Computed values

Pd8InGa2 (space group Immm) by mBEEF → density of states N(E) averaged over approximately EF ± 0.4 eV 0.418 states/eV per atom
ZrFe2Pd8 (space group C2/m) by r2SCAN with spin–orbit coupling → orbital moment μL of Zr for b-axis magnetisation -0.003 μ_B, Zr orbital moment for magnetization along [103] -0.003 μ_B